Calculated properties

Calculations on Ga2HgTe3S [#1] with r2SCAN+rVV10 yield a mean atomic volume of 29.5 Å^3/atom.